Simulation summary

When V2SiO4 in #227 is calculated with r2SCAN+U, under hydrostatic pressure, the bulk modulus from hydrostatic compression is 204 GPa.